PET-OMat-S (machine-learned potential) predicts that AgGaMgSSe₂ (space group No. 1) has a Voigt–Reuss–Hill shear modulus of 17.12 GPa, an E_Hill of 46.05 GPa, a highest zone-center phonon frequency of the computed cell of 357.4 cm^-1, an energy relative to the composition-weighted average of MgAgGaSe₃ and MgAgGaS₃ in their Cm forms of -4.385 meV atom⁻¹, a Hill-averaged Poisson ratio of 0.345 and a longitudinal sound velocity vl (polycrystalline) of 4.077 km/s.

AM05 predicts that CsPbInCl6 (space group P312) has a Voigt–Reuss–Hill shear modulus of 3.98 GPa, an E_Hill of 10.70 GPa, an elastic stiffness constant C11 of 22.57 GPa, an elastic stiffness constant C12 of 14.82 GPa and an elastic stiffness constant C13 of 7.23 GPa.

PET-OMat-S (machine-learned potential) gives La2Ni4InPb (space group P2/m) (2 + 2 superlattice) a Voigt–Reuss–Hill shear modulus of 27.73 GPa, an E_Hill of 73.86 GPa, a Hill-averaged Poisson ratio of 0.332, a longitudinal sound velocity vl (polycrystalline) of 3.562 km/s, a transverse sound velocity vt of the polycrystalline aggregate of 1.787 km/s and a θD^el of 220.0 K.

DFT-PBEsol predicts that Ca2Nb2O7 (space group C2/m) has a Voigt–Reuss–Hill shear modulus of 29.80 GPa, an E_Hill of 80.64 GPa, a Hill-averaged Poisson ratio of 0.353, a longitudinal sound velocity vl (polycrystalline) of 6.031 km/s and a transverse sound velocity vt of the polycrystalline aggregate of 2.873 km/s.

PET-MAD-S 1.6 (machine-learned potential) predicts that CuLaZr (space group No. 63) has a Voigt–Reuss–Hill shear modulus of 22.87 GPa, an E_Hill of 60.79 GPa, a Hill-averaged Poisson ratio of 0.329, a longitudinal sound velocity vl (polycrystalline) of 3.580 km/s, a transverse sound velocity vt of the polycrystalline aggregate of 1.808 km/s and a θD^el of 211.5 K.

LDA+U predicts that ILiNiO₆ (space group No. 149) has a Voigt–Reuss–Hill shear modulus of 44.41 GPa, an E_Hill of 114.4 GPa, an elastic stiffness constant C11 of 253.4 GPa, an elastic stiffness constant C12 of 99.86 GPa and an elastic stiffness constant C13 of 30.72 GPa.

PET-MAD-S 1.6 (machine-learned potential) gives AgAuCuTe₄V (space group No. 16) a Voigt–Reuss–Hill shear modulus of 10.73 GPa, an E_Hill of 28.32 GPa, a highest zone-center phonon frequency of the computed cell of 260.7 cm^-1, an energy relative to the composition-weighted average of Ag₂CuVTe₄ and Au₂CuVTe₄ in their P4̄2m forms of -2.408 meV atom⁻¹, a Hill-averaged Poisson ratio of 0.320 and a longitudinal sound velocity vl (polycrystalline) of 2.490 km/s.

MACE-MPA-0 (machine-learned potential) gives CaMgO₆Ru₂ (space group No. 149) (remark: not the ground state) a Voigt–Reuss–Hill shear modulus of 40.84 GPa, an E_Hill of 109.1 GPa, a highest zone-center phonon frequency of the computed cell of 616.3 cm^-1, an energy relative to the composition-weighted average of CaRuO₃ and MgRuO₃ in their P6322 forms of 10.58 meV atom⁻¹, a Hill-averaged Poisson ratio of 0.336 and a longitudinal sound velocity vl (polycrystalline) of 5.859 km/s.

vdW-DF2 gives F₆Li₂Si (space group No. 162) a Voigt–Reuss–Hill shear modulus of 44.18 GPa, an E_Hill of 109.4 GPa, an elastic stiffness constant C11 of 122.7 GPa, an elastic stiffness constant C12 of 35.65 GPa and an elastic stiffness constant C13 of 37.12 GPa.

EAM (force field) predicts that Ta4W2TiAl (space group P4/mmm) (1 + 1 superlattice) (remark: doubtful: it relaxed to a cell whose proportions differ from the given one's by over 8%) has a Voigt–Reuss–Hill shear modulus of 66.03 GPa, an E_Hill of 175.5 GPa, an elastic stiffness constant C11 of 230.3 GPa, an elastic stiffness constant C12 of 135.4 GPa, an elastic stiffness constant C13 of 146.5 GPa and an elastic stiffness constant C33 of 220.7 GPa.

Hartree-Fock predicts that AlBi₂O₆Sc (space group No. 146) (remark: doubtful) has a Voigt–Reuss–Hill shear modulus of 45.06 GPa, an E_Hill of 117.8 GPa, a highest zone-center phonon frequency of the computed cell of 790.2 cm^-1, an energy relative to the composition-weighted average of BiAlO₃ and BiScO₃ in their R3c forms of 22.73 meV atom⁻¹, a Hill-averaged Poisson ratio of 0.307 and a longitudinal sound velocity vl (polycrystalline) of 4.708 km/s.

SevenNet-l3i5+D3(BJ) (machine-learned potential) predicts that BiHfRh (space group No. 216) has a Voigt–Reuss–Hill shear modulus of 35.13 GPa, an E_Hill of 97.51 GPa, an elastic stiffness constant C11 of 190.6 GPa, an elastic stiffness constant C12 of 122.1 GPa, an elastic stiffness constant C44 of 35.74 GPa and a Hill-averaged Poisson ratio of 0.388.

PET-MAD-S 1.6 (machine-learned potential) gives SnSbSe (space group Pmn21) a Voigt–Reuss–Hill shear modulus of 12.91 GPa, an E_Hill of 34.88 GPa, a Hill-averaged Poisson ratio of 0.351, a longitudinal sound velocity vl (polycrystalline) of 3.136 km/s, a transverse sound velocity vt of the polycrystalline aggregate of 1.502 km/s and a θD^el of 160.2 K.

MACE-MPA-0 (machine-learned potential) predicts that ScTiCu4Ga2 (space group P4/mmm) has a Voigt–Reuss–Hill shear modulus of 27.62 GPa, an E_Hill of 76.01 GPa, an elastic stiffness constant C11 of 157.9 GPa, an elastic stiffness constant C12 of 46.35 GPa, an elastic stiffness constant C13 of 93.83 GPa and an elastic stiffness constant C33 of 144.1 GPa.

SevenNet-0 (machine-learned potential) gives Ti6C5Se (space group C2/m) a Voigt–Reuss–Hill shear modulus of 130.2 GPa, an E_Hill of 323.9 GPa, a Hill-averaged Poisson ratio of 0.244, a longitudinal sound velocity vl (polycrystalline) of 8.555 km/s, a transverse sound velocity vt of the polycrystalline aggregate of 4.979 km/s and a θD^el of 734.3 K.

rVV10 gives Ga4Se3S (space group P-6m2) a Voigt–Reuss–Hill shear modulus of 18.51 GPa, an E_Hill of 46.60 GPa, an elastic stiffness constant C11 of 90.45 GPa and an elastic stiffness constant C12 of 25.39 GPa.